We ran rev-vdW-DF2 on B₄N₃Sb [P6̄m2, #187] and found that its unit cell volume is 101.8 Å³ and its number of atoms in the cell is 8.

We ran r2SCAN+U on AgUOsO₆ [P2₁, #4] and found that its cell volume (18 atoms) is 247.5 Å³.

We ran GFN1-xTB (tight binding) on SiGe [P3m1, #156] and found that its volume of the conventional unit cell is 184.8 Å³, its number of formula units Z is 4 and its volume per atom is 23.10 Å³.

When ordered NiGe₀.₂₅Si₀.₇₅ [R3, #146] is calculated with LDA, the conventional cell volume (hexagonal axes) is 268.0 Å³ and the number of atoms in the cell is 24.

When PbSiGe₂ [R3m, #160] is calculated with PBEsol, the unit cell volume (hexagonal axes) is 312.5 Å³, the number of atoms in the cell is 12 and the volume per atom is 26.04 Å³.

When Sn3Ge4C3 [Cm] is calculated with r2SCAN, the cell volume (Z = 2) is 357.3 Å³ and the volume per atom is 17.87 Å³.

We ran PBE+D3 on fluorite CdF₂ [Fm3̄m, #225] and found that its unit cell volume (Z = 4) is 163.0 Å³.

We ran r2SCAN+rVV10 on C₅H₃Cl₂NS₅ [P1̄, #2] and found that its cell volume (64 atoms) is 1040 Å³.

When 9R Li [R3̄m, #166] is calculated with PBE, the unit-cell volume (hexagonal axes, 9 atoms) is 182.2 Å³.

We ran PET-OMat-S (machine-learned potential) on InAlAsSb [P222₁, #17] and found that its conventional cell volume is 237.4 Å³ and its number of formula units Z is 2.

When AuCuBi [P4/nmm, #129] is calculated with PBEsol, the conventional cell volume (Z = 2) is 117.5 Å³.

We ran HSE06 on PbCd₂ZnSe₄ [Pm, #6] and found that its conventional cell volume is 232.1 Å³, its number of formula units Z is 1 and its volume per atom is 29.02 Å³.